Simulation summary

formula & space group & case & theory & remark & energy relative to the ferromagnetic start [meV per Ni atom] \\
\hline
Au$_5$Ni$_4$ & C2/m, no. 12 & no spin & DFT (LDA) & doubtful: it includes the strain energy of another functional's geometry & 2.03 \\